When BeKCl3 (C2/m, no. 12) is calculated with HSE, the calculated smallest valence-to-conduction band separation at the same k-point is 7.33 eV and the calculated SOC-corrected band gap is 7.23 eV.
When Zn2Ni6Ge (P-62m, no. 189) is calculated with PET-OMat-S (machine-learned potential), the ΔEf is -0.15 eV atom⁻¹.
We ran r2SCAN+rVV10 shifted to the HSE06 gap on P4O3S6 (P21/m, no. 11) and found that its zero-frequency electronic refractive index is 2.08, its electronic dielectric constant is 4.35, its refractive index n (λ = 589 nm) is 2.16, its birefringence in the long-wavelength limit is 0.088, its birefringence at 589 nm is 0.097 and its Abbe number is 20.
We ran r²SCAN on SrGe2F6 (C2/c) and found that its electron m* (∥ b) is 0.80 m₀, its electron effective mass at 17° from the a axis is 1.2 m₀ and its electron effective mass along a direction 17° from the reciprocal axis c* is 2.1 m₀.
When Mn2Sr2OTe2F2 (I4/mmm, no. 139) (on the lattice of Sr2Mn2OSe2F2) is calculated with HISS, the calculated electronic band gap is 2.72 eV.
We ran r2SCAN+rVV10 on SrKRbH4 (I4mm, no. 107) and found that its energy above the hull (EAH) is 78 meV atom⁻¹, its cohesion energy is 2.25 eV atom⁻¹ and its mass density is 2.23 g/cm³.
When Sr3OS2 (C2/c, no. 15) is calculated with r²SCAN, the effective mass of electrons is 0.63 m₀.
We ran LC-ωPBE on NiSr3O4 (Pm-3m, no. 221) (on the lattice of Sr3PbO4) and found that its largest local magnetic moment (spin contribution) is 1.776 μB.
When Al3MgSc4 (P4/mmm, no. 123) is calculated with r²SCAN, the imaginary part of the interband dielectric function at 3 eV is 11 and the imaginary part of the interband dielectric function at 5 eV is 6.6.
We ran r2SCAN+U+rVV10 on hohmannite (Fe2O(SO4)2·8H2O) and found that its H–O nearest-neighbor distance is 0.97 Å, its S–O nearest-neighbor distance is 1.46 Å and its Fe–O nearest-neighbor distance is 1.87 Å.
When the O self-interstitial in LiNbO3-type magnesium metastannate (in the growth that favours it most) is calculated with r2SCAN with HSE06 band edges, the formation energy E_f of the defect with charge +3 for a Fermi level at the top of the valence band is 2.08 eV, the formation energy E_f of the defect with charge +2 for a Fermi level at the top of the valence band is 1.46 eV, the formation energy E_f of the defect with charge +1 for a Fermi level at the top of the valence band is 2.19 eV, the formation energy E_f of the defect with charge 0 for a Fermi level at the top of the valence band is 3.48 eV, the formation energy E_f of the defect with charge -1 for a Fermi level at the top of the valence band is 7.13 eV and the formation energy E_f of the defect with charge -2 for a Fermi level at the top of the valence band is 10.39 eV.
We ran r²SCAN on Zn3MoO6 (Pa-3) and found that its net magnetization is 0.00 Bohr magnetons per atom.